Calculated properties

- Cr3NiB6 in Amm2: r²SCAN ρλ along the worst axis 38.3 ×10⁻¹⁶ Ω m²
- Zn₃S₂Te in P6₃mc: GGA-PBEsol (remark: doubtful: the gap is so narrow that the bands may be inverted) effective mass of electrons 0.12 m₀
- KNi₂S₂ in I4/mmm: r²SCAN Drude plasma energy ħΩ_p 2.27 eV, √⟨v_F²⟩ 2.42 ×10⁵ m/s, ρ_0 × λ 25.0 ×10⁻¹⁶ Ω m², ω_p,min 1.71 eV, highest plasma frequency ω_p in any direction 2.50 eV, best-axis ρλ 20.7 ×10⁻¹⁶ Ω m²
- Ba₅Pt₂O₉ in P321: r²SCAN shifted to the HSE06 gap absorption threshold for vertical transitions at α = 1 μm⁻¹ 3.81 eV, calculated energy difference ΔE (absorption onset minus band gap) 0.13 eV, absorption threshold for vertical transitions at α = 10 μm⁻¹ 4.11 eV, α_direct at λ = 589 nm 0.00 per μm, limiting efficiency of a 0.5-micrometre-thick solar cell based on the direct absorption spectrum 0.3 %
- RaFeAtO6 in P312: r²SCAN+U density of states effective mass for electrons 0.70 m₀, effective density of states for electrons at T = 300 K 1.5e+19 per cm³, energy separation to the next conduction band of the same spin 0.68 eV, hole effective mass 8.5 m₀, hole density-of-states effective mass 10 m₀, N_v at 300 K 8.4e+20 per cm³
- Ba₂AuTlO₄ in P4/mmm: r²SCAN atomic volume 19.7 Å³/atom
- C₂₄H₂₆N₄O₁₄Zn in P-1: r²SCAN+rVV10 atomic volume 9.1 Å³/atom
- Ta2Ni4Al5Ge in I4/mmm: SevenNet-0 (machine-learned potential) ΔE_f -0.49 eV/atom
- CsCrAs₂O₇ in P2₁/c: r²SCAN+U distance to the convex hull 0.0 meV/atom, mass density 4.42 g/cm3
- BaNiO₂ in Cmcm, F in an interstitial position (Fᵢ): r²SCAN+U E_bind (single F interstitial) 3.28 eV, ΔV_rel(F_i) 7.3 Å³, change in total magnetic moment of the cell on adding one F atom 2.99 Bohr magnetons
- PdAu₂Ga₆ in Immm: r²SCAN shear modulus of elasticity 19.3 GPa, Young's modulus of elasticity 53.8 GPa, negative ratio of transverse to axial strain 0.39, mass density 9.23 g/cm3, modulus of hydrostatic compression 84.1 GPa, A^U 0.67
- TaMoO₄ in I4₁md: r²SCAN+U frequency of the highest phonon mode 836 cm^-1, DOS-weighted average phonon frequency ω_av 357 cm^-1, Θ_D from the first moment of the phonon DOS 684 K, largest phonon DOS gap 23 cm^-1, ZPE 66.3 meV/atom, specific heat capacity at constant volume c_V (T = 298 K) 0.336 J/g·K
- Ni(NO3)2 in Pmn21: r²SCAN+U hole effective mass along [100] 1.5 m₀, m_h* (∥ c) 21 m₀
- Cu₁₀Sn₅Te₁₃I₂ in P1, closely spaced dopants: GGA-PBEsol (remark: doubtful: the reference from which the result counts may be unsound) pair interaction energy E_int (negative values indicate attraction) 0.202 eV
- NiAs-type CuSn, (11-22) surface plane: RPBE RPBE ΔE_ads(*H) 0.26 eV
- AgScTe₂ in P-3m1, 300 K: r²SCAN+rVV10 lattice thermal conductivity κ_L of an individual 100 nm crystallite along the a axis 0.91 W/m-K, single-grain lattice thermal conductivity κ_l (b axis, 100 nm grain) 0.91 W/m-K, single-grain lattice thermal conductivity κ_l (c axis, 100 nm grain) 0.64 W/m-K